DFT results

GaAlP2 in P-4m2, at 300 K
functional: r2SCAN
cubic-to-harmonic force ratio in percent at classical thermal displacements: 15
four-phonon scattering as a percentage of all scattering of heat-carrying phonons: 6
percentage of lattice thermal conductivity from wave-like tunnelling: 0.00